CaCu4Al8 (I4/mmm, tetragonal) | r2SCAN | phonon energy at which the cumulative resistivity at 77 K reaches 50% of its total 16 meV